According to DFT (LDA), BaCsP [P4/nmm] has an elastic stiffness c13 of 14.15 GPa, an elastic stiffness c33 of 35.63 GPa, an elastic stiffness c44 of 2.60 GPa and a νH of 0.352.
At the DFT-PBEsol level, Hf2InS [R3m] shows an elastic stiffness c13 of 108.4 GPa, an elastic stiffness c33 of 176.7 GPa, an elastic stiffness c44 of 84.19 GPa, an unscreened plasma energy averaged over polarisation directions of 3.816 eV, an intraband plasma frequency ωp (E ∥ ab) of 4.363 eV and a Drude ħω_p (c-axis component) of 2.369 eV.
According to DFT-PBEsol, RuTi2Zn [P4/mmm] has an elastic stiffness c13 of 130.1 GPa, an elastic stiffness c33 of 199.8 GPa, an elastic stiffness c44 of 86.54 GPa, a νH of 0.294, a longitudinal sound velocity vl (polycrystalline) of 6.070 km s⁻¹ and a transverse wave speed cT in a polycrystalline solid of 3.276 km s⁻¹.
According to DFT-r2SCAN, CdHgSe2 [P4/mmm] (using the CdHgS2 cell parameters) has an elastic stiffness c13 of 78.61 GPa, an elastic stiffness c33 of 198.3 GPa, an elastic stiffness c44 of 24.98 GPa, a νH of 0.362, a longitudinal sound velocity vl (polycrystalline) of 4.218 km s⁻¹ and a transverse wave speed cT in a polycrystalline solid of 1.960 km s⁻¹.
According to DFT-PBEsol, MnNi2Pt [P4/mmm] has an elastic stiffness c13 of 165.6 GPa, an elastic stiffness c33 of 300.2 GPa, an elastic stiffness c44 of 142.5 GPa, a max. atomic spin moment ms of 3.302 μB, a magneto-crystalline anisotropy energy per atom (positive values indicate an easy axis) of 0.649 meV per atom and a MCA energy density (+ easy axis, − easy plane) of 8.585 MJ/m³.